DFT results

r2SCAN+rVV10 run on C14H14Cl2HgN2O (space group P-1, no. 2) finished: average electron effective mass = 8.90 m_e
r2SCAN+rVV10 run on RbTlS5 (space group Cm) finished: average electron effective mass = 1.10 m_e
r²SCAN run on C6H2Cl2O4 (space group P2_1/c, no. 14), biaxial ε∥ = +1%, (001) plane finished: average electron effective mass = 3.73 m_e
r²SCAN run on CdHg2MgTe4 (space group I-42m, no. 121) finished: average electron effective mass = 0.07 m_e
GGA-PBEsol run on BaCuF4 (space group P4/mbm) finished: average electron effective mass = 2.43 m_e
GGA-PBEsol run on Li3S3TeV (space group R3m, no. 160) finished: average electron effective mass = 2.00 m_e
r²SCAN run on LaNaO6Os (space group P312, no. 149) finished: average electron effective mass = 1.10 m_e
r²SCAN run on Be2F8KRb3 (space group P-3m1, no. 164) finished: average electron effective mass = 0.54 m_e
GGA-PBEsol run on Na2PtS2 (space group Immm), +1.6% uniaxial strain along [010], other dimensions held (remark: doubtful) finished: average electron effective mass = 0.40 m_e
rVV10 run on Ga3N2P (space group R32, no. 155), at the lattice parameters of Ga3N2As finished: average electron effective mass = 0.21 m_e
r2SCAN+U run on BaCrCsO4 (space group P2_1/m, no. 11) finished: average electron effective mass = 5.20 m_e
r²SCAN run on AlLi2Se4Tl (space group I-4, no. 82) finished: average electron effective mass = 0.33 m_e
TM run on CuGa2PS2 (space group I-4m2) finished: average electron effective mass = 0.16 m_e
r2SCAN+U run on SrPaMo2O8 (space group I-4) finished: average electron effective mass = 7.40 m_e
HSE run on SeTeZn2 (space group P3m1, no. 156) finished: average electron effective mass = 0.14 m_e
r²SCAN run on Cu3PS2Se2 (space group Pmn2_1, no. 31) finished: average electron effective mass = 0.34 m_e
r²SCAN run on Cr2Na3S6Sc (space group C2/m, no. 12) finished: average electron effective mass = 4.90 m_e
r2SCAN+U+rVV10 run on TlMgVBr6 (space group C2) finished: average electron effective mass = 3.10 m_e
r²SCAN run on O5PbRa4 (space group I4, no. 79) finished: average electron effective mass = 0.77 m_e
r²SCAN run on Ba2CuPuO6 (space group I4/m) finished: average electron effective mass = 10.00 m_e
r2SCAN+U run on La2O7U2 (space group Fd-3m, no. 227) finished: average electron effective mass = 0.68 m_e
r2SCAN+rVV10 run on C10H16Ga2 (space group P2_1/c, no. 14) finished: average electron effective mass = 1.50 m_e
r²SCAN run on HgMg3Te4 (space group Pm, no. 6) finished: average electron effective mass = 0.17 m_e
mTASK run on AuI4Tl (space group C2/m, no. 12) finished: average electron effective mass = 0.39 m_e